Simulation summary

Calculations on Ti3Si (Cmcm) with r2SCAN yield a N_3d(EF) of Ti in states/(eV·Ti atom) of 0.52 and a N_3p(EF) of Si in states/(eV·Si atom) of 0.075.

Calculations on Ca2AgRuO6 (R3) with r2SCAN yield an E_f of -1.74 eV/atom.